- CuNI in P-3m1: r²SCAN+D3 density ρ 4.40 g/cc, energy above the lowest-energy combination of other phases 30 meV atom⁻¹